Calculated properties

When BaBrO2(ClO2) (Cm) is calculated with r²SCAN, the volume of the unit cell (14 atoms) is 250.5 Å³.

When Mg3SSe2 (P3m1) is calculated with PET-OMAD-S+D3(BJ) (machine-learned potential), the volume of the unit cell is 289.2 Å³ and the number of formula units Z is 2.

When Ce2SI2 (R-3m) is calculated with r²SCAN+rVV10, the volume of the unit cell (hexagonal axes, 15 atoms) is 494.7 Å³.

We ran PET-OMAD-S+D3(BJ) (machine-learned potential) on CuScSe2 (P3m1) and found that its volume of the unit cell is 77.79 Å³, its number of formula units Z is 1 and its volume per atom is 19.45 Å³.